First-principles data

We ran PBEsol on CuFeRh2F12 [P-1] and found that its cell volume V is 186.6 Å³ and its number of atoms in the cell is 16.
We ran r²SCAN+D3(BJ) on rhombohedral S3TeW2 [R3m] and found that its unit cell volume (hexagonal axes) is 353.6 Å³ and its number of formula units Z is 3.